Simulation summary

TbNiAs2 in P4/nmm / DFT (PBE) / unit cell volume (Z = 2): 148.3 Å³
Rb3K3Zn4Sn3Se13 in R3m / r2SCAN+rVV10 / cell volume V (hexagonal axes, Z = 3): 2774 Å³
PdPtIn2 in P4/mmm / SevenNet-l3i5 (machine-learned potential) / volume of the conventional unit cell (4 atoms): 72.89 Å³
CoPt2Ni in Cmmm / EAM (force field) / volume of the conventional unit cell: 102.0 Å³ / number of atoms in the cell: 8
LiAg in R-3m / DFT (LDA) / unit cell volume (hexagonal axes): 84.95 Å³ / number of formula units Z: 3
Ba3PtCd5 in C2 / DFT (r2SCAN) / cell volume: 1110 Å³ / number of formula units Z: 4
GeSiO3 in R-3 / DFT (LDA) (remark: doubtful: it relaxed to a cell whose proportions differ from the given one's by over 8%) / conventional cell volume (hexagonal axes, Z = 6): 344.4 Å³
LaSiO in Cmcm / DFT (r2SCAN) / volume of the unit cell (12 atoms): 245.2 Å³ / volume per atom: 20.43 Å³
Be2Ga2Al4O11 in C2/c / DFT (r2SCAN) / volume of the unit cell (76 atoms): 674.9 Å³ / volume per atom: 8.880 Å³
SnGeSi2O8 in Immm / DFT (PBE) / unit cell volume: 231.6 Å³ / number of atoms in the cell: 24
MgCuPtZn3 in Amm2 / DFT (PBEsol) / unit cell volume: 182.7 Å³ / number of formula units Z: 2
CdMgTe2 in I-42d / PET-OMat-S (machine-learned potential) / unit cell volume: 566.7 Å³ / number of formula units Z: 4
CsHI2 in I4/mcm / DFT (PBEsol) / unit cell volume: 649.1 Å³ / number of formula units Z: 4
Cs2ZnF5 in P4/mmm / HSE03 / cell volume: 175.5 Å³ / number of formula units Z: 1 / volume per atom: 21.94 Å³
Ti2WNi in P4/mmm / r2SCAN+rVV10 / unit cell volume (4 atoms): 58.27 Å³
Ba2YPdO6 in Fm-3m / DFT (r2SCAN) / unit cell volume (40 atoms): 581.5 Å³